crystal; space group; method; result; experimental value
B1 RbI; -; r2SCAN+rVV10 and r2SCAN; "strongest infrared line 82 cm-1; strongest infrared line's intensity 72.8 km/mol; total infrared intensity 72.8 km/mol; highest polar longitudinal frequency 107 cm-1"; zone-centre LO phonon = 105 cm⁻¹ (NaCl structure, 80 K, inelastic neutron scattering)
K2MnBr4; P21/m, no. 11; r2SCAN+U+rVV10; energy of formation -1.65 eV/atom; -